Simulation summary

Within r2SCAN meta-GGA, the γ-CuTi (100) surface (top layer half a plane of CuTi, then CuTi) is found to have an outward shift δz of outer Ti atoms with respect to mid-slab of -0.17 angstrom and an outward shift δz of outer Cu atoms with respect to mid-slab of -0.16 angstrom.
Within rVV10, α-SnSe in Pnma (+0.8% uniaxial strain along [100]) is found to have a minimum optical phonon frequency ω_min at the Γ point (imaginary modes negative) of 22.12 1/cm.
Within r2SCAN meta-GGA, X2-scandium oxyorthosilicate in C2/c is found to have a me* of 3.90 m₀.
F8Li2SrU in I-4 was studied in r2SCAN+U, where its electron density-of-states effective mass equals 32 m₀, its electron effective density of states (Nc) at 300 K equals 4.5e+21 per cm³, its CB1–CB2 separation within the CBM spin channel equals 0.24 eV, its energy offset to the CBM of the other spin channel equals 1.01 eV, its DOS effective mass m*_DOS (holes) equals 29 m₀ and its Nv at 300 K equals 3.9e+21 per cm³.
AuNNi3 in Pm-3m was studied in r2SCAN meta-GGA, where its reflectivity for light of wavelength 450 nm equals 38 %, its reflectivity for light of wavelength 550 nm equals 40 %, its reflectivity for light of wavelength 633 nm equals 38 % and its reflectivity for light of wavelength 650 nm equals 40 %.
AlMo3O6 in R32 was studied in r2SCAN meta-GGA, where its crystal density equals 6.82 g/cm³, its E_hull (compound itself excluded from the hull) equals 31 meV per atom, its atomization energy per atom equals 5.97 eV/atom and its density of states at the Fermi level equals 0.09 per eV per atom.
Within HSE06 + spin-orbit coupling, p-type carriers in Cu3NbSTe3 in R3m is found to have a thermopower S with 1e+18 carriers/cm³ at 600 K of 470 μV K⁻¹, a thermopower S with 1e+19 carriers/cm³ at 600 K of 276 μV K⁻¹, a thermopower S with 1e+20 carriers/cm³ at 600 K of 114 μV K⁻¹ and a thermopower S with 1e+21 carriers/cm³ at 600 K of 69 μV K⁻¹.
Within r2SCAN+U, CoCuF6Mg in C2/c (at 600 K) is found to have an ω at 50% κph accumulation (100 nm grains) of 82 1/cm and an ω at 90% κph accumulation (100 nm grains) of 256 1/cm.